1. SrAgGaF6 (P-31c): DFT-r2SCAN (remark: has imaginary modes) lowest phonon frequency ω_min (imaginary shown as negative) -51 cm-1, phonon cut-off frequency ν_max 540 cm-1, frequency of the uppermost LO branch as q → 0 540 cm-1